First-principles data

When Ta6IrPd (I4/mmm) is calculated with HSE06, the volume of the unit cell (Z = 2) is 273.2 Å³ and the volume per atom is 17.08 Å³.
We ran PBEsol on Pb3SnSeTe3 (P4/mmm) and found that its volume of the unit cell is 251.0 Å³ and its number of atoms in the cell is 8.
We ran SevenNet-0 (machine-learned potential) on Hf3Mn2Pd (P4/mmm) and found that its volume of the unit cell is 99.33 Å³ and its number of formula units Z is 1.
We ran PBEsol on Sr2CaTi3O9 (P4/mmm) and found that its volume of the unit cell (15 atoms) is 175.1 Å³.
When CsB6S3 (R-3) is calculated with PBE, the volume of the unit cell (hexagonal axes) is 825.0 Å³ and the number of formula units Z is 6.
When ScBi3O6 (P2_1/c) is calculated with r²SCAN, the volume of the unit cell is 292.7 Å³, the number of atoms in the cell is 20 and the volume per atom is 14.63 Å³.
We ran MACE-MPA-0 (machine-learned potential) on BaIrRhB2 (F222) and found that its volume of the unit cell (20 atoms) is 362.5 Å³.
When GdAuSi (P-6m2) is calculated with r²SCAN, the volume of the unit cell (3 atoms) is 63.78 Å³.